At the r2SCAN meta-GGA level, the Zr-Ni-Be compound ZrNiBe (P6₃/mmc, no. 194) shows a total spin moment per formula unit of 0.00 μB.

At the r2SCAN+U level, Ta₃W(PO₄)₆ (R3, no. 146) shows a total spin moment per formula unit of 3.00 μB.

According to r2SCAN+rVV10, Hf₁₉C₁₆As₄ (P-3m1, no. 164) has a total spin moment per formula unit of 0.00 μB.

At the r2SCAN+rVV10 level, lead indium uranium sulfide (Pb₂InUS₆) (R3, no. 146) shows a total spin moment per formula unit of 0.00 μB.

At the r2SCAN meta-GGA level, Lu2Fe2Ge2C (C2/m) shows a total spin moment per formula unit of 0.00 μB.

According to r2SCAN meta-GGA, scandium thorium nitride (Sc₂ThN₃) (P-3m1, no. 164) has a total spin moment per formula unit of 0.00 μB.

At the r2SCAN+rVV10 level, AgAsS₂ (Cmc2₁, no. 36) shows a total spin moment per formula unit of 0.00 μB.

At the DFT-LDA level, Rh2CoNiAl4 (P4/mmm) shows a total spin moment per formula unit of 0.00 μB.

According to r2SCAN+rVV10, barium yttrium gallium telluride (Ba₂YGaTe₅) (Cmc2₁, no. 36) has a total spin moment per formula unit of 0.00 μB.

At the HSE06 hybrid DFT level, lanthanum aluminum nitride (LaAlN₂) (P3₁21, no. 152) shows a total spin moment per formula unit of 0.00 μB.

At the r2SCAN meta-GGA level, cerium yttrium thorium sulfide (Ce₃Y₂ThS₆) (C2/m, no. 12) shows a total spin moment per formula unit of 0.00 μB.

At the r2SCAN meta-GGA level, gallia (Pbcn, no. 60) shows a total spin moment per formula unit of 0.00 μB.

According to r2SCAN meta-GGA, Eu2Au3Al4Si2 (Cmmm) has a total spin moment per formula unit of 0.00 μB.

At the r2SCAN+D4 level, NbI₂Cl (P-1, no. 2) shows a total spin moment per formula unit of 0.00 μB.

At the r2SCANh level, CrRhO3 (R-3) shows a total spin moment per formula unit of 0.00 μB.

At the DFT (PBEsol) level, lithium neptunium oxide (Li₃NpO₄) (Fmmm, no. 69) (remark: another spin order may be lower) shows a total spin moment per formula unit of 2.0 μB.

According to DFT (PBEsol), uranium iron carbide (UFe₄C₄) (I4/m, no. 87) (remark: another spin order may be lower) has a total spin moment per formula unit of 3.57 μB.

At the r2SCAN meta-GGA level, gadolinium osmium germanide (Gd₃Os₄Ge₁₃) (Pm-3n, no. 223) shows a total spin moment per formula unit of 0.00 μB.

At the r2SCAN+rVV10 level, TlGdBr6 (F222) shows a total spin moment per formula unit of 0.00 μB.

At the r2SCAN meta-GGA level, vanadium manganese boride (VMnB₂) (Pnma, no. 62) shows a total spin moment per formula unit of 0.00 μB.

According to r2SCAN meta-GGA, silver vanadium iodide (AgVI₃) (Pnma, no. 62) (remark: the magnetic order is undecided) has a total spin moment per formula unit of 3.0 μB.

At the r2SCAN meta-GGA level, FeCo5Al4 (P4/mmm) shows a total spin moment per formula unit of 5.57 μB.

At the DFT (PBEsol) level, Sr₂NiSeO₆ (I4/m, no. 87) (remark: not the ground state) shows a total spin moment per formula unit of 1.97 μB.

At the r2SCAN+rVV10 level, La8PtAs3Te4 (R-3m) shows a total spin moment per formula unit of 2.11 μB.